First-principles data

Formula & Symmetry & Method & Result \\
\hline
Tl2MnBr5 & P4/mmm & r2SCAN meta-GGA & bandwidth of the spin-wave dispersion 129 meV \\
Y4GaSn & C2/c & r2SCAN meta-GGA & bandwidth of the spin-wave dispersion 492 meV \\
Sr2RhZrO6 & Fm-3m & r2SCAN meta-GGA & bandwidth of the spin-wave dispersion 250 meV \\
VSbSe & C2/m & r2SCAN meta-GGA & bandwidth of the spin-wave dispersion 355 meV; min. magnon speed 12 km/s \\